1. tetragonal tribarium silicate (112) with a monoclinic Cu2SiS3(010) overlayer: r2SCAN+rVV10 separation work 0.93 J/m^2, minimum interfacial distance 1.62 Å, interface dipole potential 2.21 eV